Simulation summary

Task: estimate the rVV10+U result for CoCrO₃ (space group R-3) (remark: other calculations of this phase find no net moment).
Answer: magnetic moment per formula unit 4.00 μB

Task: estimate the DFT (r2SCAN) result for FePt₃Ni₄ (space group Immm).
Answer: magnetic moment per formula unit 7.63 μB